r2SCAN+rVV10 predicts that NaSrAcCl6 (space group P42nm) has a mean Bader charge (Na) of 0.89 e, a mean Bader charge (Sr) of 1.64 e, a mean Bader charge (Ac) of 2.28 e and a mean Bader charge (Cl) of -0.80 e.
r2SCAN+U predicts that Mn5SiO12 (space group Cmmm) has an energy above competing phases of 28 meV/atom.
r²SCAN predicts that orthorhombic DyPdGe (space group Pmmn) has a resistivity times mean free path along worst axis of 41.6 ×10⁻¹⁶ Ω m².
r²SCAN predicts that monoclinic Sc₆Bi₃As₂Te (space group C2/m) has a mean interband ε2 from 800 to 2500 nm of 11.
GGA-PBEsol predicts that orthorhombic Ta₃Ru₄Cu (space group Pmmm) (uniaxially strained by +4.5% along [001]) has a lowest optical phonon at the zone centre (negative if imaginary) of 71.61 cm⁻¹.
r2SCAN+rVV10 gives monoclinic SnTeSe₄ (space group P2/m) a bulk over shear modulus of 1.83, a longitudinal sound speed of 2.98 km/s, a transverse sound speed of 1.67 km/s, a mean sound speed of 1.86 km/s, a Debye temperature of 184 K and a minimum lattice thermal conductivity of 0.39 W/(m K).
r²SCAN gives the (001) surface of stannite Cu2HgGeS4 (space group I-42m) (remark: may be polar) a surface energy of 0.96 J/m².
r²SCAN gives orthorhombic Y₂CoCuGe₄ (space group Amm2) an elastic constant (C11) of 145 GPa, an elastic constant (C12) of 77.7 GPa, an elastic constant (C13) of 96.9 GPa, an elastic constant (C22) of 139 GPa, an elastic constant (C23) of 71.0 GPa and an elastic constant (C33) of 173 GPa.
r2SCAN+U gives PbCu2(SeO3)2Br2 (space group Cmcm) a formation energy of -0.93 eV per atom.
HSE predicts that monoclinic CoNi₃Ag₂ (space group P2/m) (remark: doubtful: the cell isn't fully relaxed) has a volume of 13.9 Å³ per atom.
r2SCAN with HSE06 band edges predicts that an O vacancy (VO) in triclinic Ca₂ZrTiSi₂O₁₀ (space group P1̄) (2i site at (0.27, 0.39, 0.11), under the growth conditions most favorable for the defect) (remark: further charges may be stable) has a formation energy with Fermi level in mid gap of -0.77 eV.
HSE gives tetragonal Ir₂CuZn (space group P4mm) (uniaxially strained by +0.75% along [100]) a volume of 13.6 Å³ per atom.
r²SCAN predicts that orthorhombic HfZn₃ (space group Cmcm) has a shear modulus of 41.4 GPa, a Young's modulus of 111 GPa, a Poisson ratio of 0.34, a density of 9.91 g/cm³, a hydrostatic bulk modulus of 113 GPa and a universal anisotropy index of 1.6.
r²SCAN gives Rb2AuCuSe2 (space group C2/m) (+1% uniaxial strain along [100]) a longest distance from Au to its first shell of neighbours of 2.625 Å and a mean transverse strain of -0.295 %.
r²SCAN predicts that neutral interstitial Ta (Taᵢ) in monoclinic TaSnPt₂Se₈ (space group Pm) (cell size N_atoms = 24) has a density of states within about 0.4 eV of the Fermi level of 0.328 states/eV per atom.
GGA-PBEsol predicts that orthorhombic Fe₂Pd₃Ni₃ (space group Pmmm) has a lowest optical phonon at the zone centre (negative if imaginary) of 123.5 cm⁻¹.
r²SCAN gives Sc3Sb2S (space group P-3m1) a bulk modulus of 78 GPa.
r²SCAN predicts that orthorhombic MgCd₂Y₃Au₂Ag (space group Amm2) (ordered Amm2 structure with 67% unlike-atom pairs) has a density of states within about 0.4 eV of the Fermi level of 0.635 states/eV per atom.
r2SCAN+U gives SrMn3(P2O7)2 (space group P21/c) a mean field temperature of 11 K and a Curie Weiss temperature of -15 K.
r²SCAN predicts that tetragonal V₅MoMn₄ (space group P4/mmm) has a resistivity times mean free path along worst axis of 130 ×10⁻¹⁶ Ω m².
WC predicts that orthorhombic Mo₃Ru₃AgAl (space group Pmm2) (shear strain of +1.5% between the [010] and [001] directions) has a density of states within about 0.2 eV of the Fermi level of 0.966 states/eV per atom.
r2SCAN shifted to the HSE06 gap gives monoclinic CsLi₂(OH)₃ (space group P2₁/m) an onset of direct absorption at 1 per μm of 6.22 eV, a calculated onset above band gap of 0.07 eV, an onset of direct absorption at 10 per μm of 7.10 eV, a direct absorption at 589 nm of 0.00 per μm and an efficiency of an ideal solar cell 0.5 μm thick by direct absorption of 0.0 %.
r2SCAN+D4 gives monoclinic PtAlGeIrTe₂ (space group P2₁/c) a formation energy of -0.55 eV per atom.
r²SCAN predicts that monoclinic CuMoO₃ (space group C2/c) has a volume of 11.8 Å³ per atom.